AgTi₄Zn, (110) surface slab, ~8 Å thick, outermost Ag replaced by Li | PBEsol | magnetic moment per atom 0.35 μ_B/atom
tetragonal Ba₂O₆RuSr (No. 87), (001) in-plane biaxial strain of -1.5%, no out-of-plane cell relaxation | HSE06 (remark: not the ground state) | magnetic moment per atom 0.20 μ_B/atom
monoclinic Cr₃S₈Sn₂ (No. 12), in the Sn₂Cr₃Se₈ lattice | PBEsol | magnetic moment per atom 0.59 μ_B/atom
orthorhombic O₄TeTi (No. 33) | r²SCAN | magnetic moment per atom 0.00 μ_B/atom
monoclinic La₂Y₅ (No. 15) | r²SCAN | magnetic moment per atom 0.00 μ_B/atom
monoclinic Mo₂O₆Sc (No. 14) | HSE06 | magnetic moment per atom 0.00 μ_B/atom
cubic BeMoTc₂ (No. 225) | r²SCAN | magnetic moment per atom 0.00 μ_B/atom
tetragonal Br₁₀Pd₃Rb₄ (No. 139) | r²SCAN+rVV10 | magnetic moment per atom 0.00 μ_B/atom